DFT results

Ru4Al3Ga in Im-3m
functional: r2SCAN
mean linear expansion coefficient α at 300 K: 8.140 ppm/°C
Grüneisen γ(300 K): 1.917
Cp(300 K): 186.32 J/(mol K)
entropy at 298.15 K: 213.52 J/(mol K)

lead titanate (PbTiO3) in R-3
functional: r2SCAN+rVV10
Cv(50 K): 23.0 J/(mol K)
Cv(100 K): 45.5 J/(mol K)
Cv(200 K): 80.0 J/(mol K)
Cv(298 K): 98.5 J/(mol K)
Cv(600 K): 116.5 J/(mol K)
Cv(1000 K): 121.5 J/(mol K)
expt.: PbTiO3 (macedonite, P4mm): heat capacity = 104.4 J/(mol K) (298.15 K)